| formula | symmetry | theory | remark | result |
|---|---|---|---|---|
| cesium copper vanadium sulfide Cs2CuVS4 | C2/c | r2SCAN+rVV10 | - | total magnetic moment 0.00 μB/formula unit |
| sodium yttrium gold arsenide NaYAu2As2 | Pnnm | r2SCAN+rVV10 | - | net moment 0.00 μB/formula unit |
| murdochite-type Mg6MnO8 | - | r2SCAN meta-GGA | - | total spin moment 0.00 μB per formula unit |
| U3Si2B2 | I4/mmm | r2SCAN meta-GGA | another spin order may be lower | total magnetization per formula unit 2.91 μB |
| YSbSe4 | Cc | r2SCAN+rVV10 | - | magnetic moment 0.00 μB/formula unit |
| Zr3NiAs2 | Pnma | r2SCAN meta-GGA | - | total spin moment per formula unit 0.00 μB |
| Hf4Zr2TiCrN4 | Imm2 | DFT (PBEsol) | - | total magnetic moment 0.50 μB/formula unit |
| EuMgSi2O6 | C2/c | r2SCAN meta-GGA | - | magnetic moment per formula unit 7.0 μB |